DFT results

Compound & Symmetry & Functional & Electron density-of-states effective mass [mₑ] & N$_{c}$ at room temperature [cm^-3] & Splitting between the lowest and second-lowest conduction bands [eV] & Effective hole mass [mₑ] & m$_{h}$* (DOS) [mₑ] & Effective DOS N$_{v}$ (T = 300 K) [cm^-3] \\
\hline
B5 Ca1 Na3 O10 & P$\bar{1}$, no. 2 & r2SCAN & 0.57 & 1.1e+19 & 1.37 & 14 & 8.9 & 6.7e+20 \\